According to HSE06, V3Sr2O9 [Cc] has a magnetic moment of 0.00 μB per formula unit.